Calculated properties

At the r2SCAN+rVV10 level, Rb2PbThSe4 [P2/m] shows a bulk modulus K of 36 GPa.